DFT results

Compound, Symmetry, System, measured, Theory, Remark, Result
calcium fluoride, "P42/mnm, tetragonal", -, "CaF2 (Fm-3m): exciton binding energy = 1 eV (single crystal, from exciton peak to conduction band bottom, spectra accuracy about 0.6 eV, X-ray emission/quantum yield spectra)", HSE06+BSE, "doubtful: differences from other cells or methods may come from unequal k-meshes, smearings or other settings", exciton binding energy (lowest direct state) 1.522 eV; first bright exciton energy E_X 7.667 eV
BaB2SnO6, "R-3, rhombohedral", ε_biax = -0.5% in the (0001) plane, -, HSE06+BSE, -, exciton binding energy (lowest direct state) 0.949 eV; real part of the complex refractive index at 589 nm with excitonic effects 1.847